formula	space group	method	result
rhombohedral CaMg2Cu2Ge2	R-3m, rhombohedral	DFT (r2SCAN)	principal EFG component Vzz at the Ca site -0.30 ×10²¹ V/m²; ηQ(Ca) 0.00; magnitude of CQ(Ca) 0.300 MHz; highest-frequency Ca NQR line 0.064 MHz; principal EFG component Vzz at the Mg site 0.50 ×10²¹ V/m²; ηQ(Mg) 0.00
ThCo2GeC	Cmcm	DFT (r2SCAN)	principal EFG component Vzz at the Th site -21.5 ×10²¹ V/m²; ηQ(Th) 0.50; magnitude of CQ(Th) 1620 MHz; highest-frequency Th NQR line 465 MHz; principal EFG component Vzz at the Co site 2.46 ×10²¹ V/m²; ηQ(Co) 0.34
hexagonal NbCrSi	P-62m, hexagonal	DFT (r2SCAN)	principal EFG component Vzz at the Nb site -3.39 ×10²¹ V/m²; ηQ(Nb) 0.29; magnitude of CQ(Nb) 26.2 MHz; highest-frequency Nb NQR line 4.34 MHz; principal EFG component Vzz at the Cr site -1.74 ×10²¹ V/m²; ηQ(Cr) 0.24
cubic BiCu7O12	Im-3, cubic	DFT (r2SCAN)	principal EFG component Vzz at the Bi site 0.00 ×10²¹ V/m²; principal EFG component Vzz at the O site -13.0 ×10²¹ V/m²; ηQ(O) 0.12; magnitude of CQ(O) 8.06 MHz; highest-frequency O NQR line 2.41 MHz
cubic Ni3Al7	Im-3m, cubic	DFT (r2SCAN)	principal EFG component Vzz at the Ni site -1.42 ×10²¹ V/m²; ηQ(Ni) 0.00; magnitude of CQ(Ni) 5.54 MHz; highest-frequency Ni NQR line 2.77 MHz
trigonal RbKCuF6	P312, trigonal	DFT (r2SCAN)	principal EFG component Vzz at the Rb site -1.69 ×10²¹ V/m²; ηQ(Rb) 0.52; magnitude of CQ(Rb) 5.46 MHz; highest-frequency Rb NQR line 2.85 MHz; principal EFG component Vzz at the K site 3.44 ×10²¹ V/m²; ηQ(K) 0.20
Na2Pb3Cl8	C2/m	r2SCAN+rVV10	principal EFG component Vzz at the Na site 0.48 ×10²¹ V/m²; ηQ(Na) 0.61; magnitude of CQ(Na) 1.21 MHz; highest-frequency Na NQR line 0.641 MHz
monoclinic Al2VO4(OH)3	C2/m, monoclinic	DFT (r2SCAN)	principal EFG component Vzz at the V site 2.40 ×10²¹ V/m²; ηQ(V) 0.39; magnitude of CQ(V) 3.02 MHz; highest-frequency V NQR line 0.637 MHz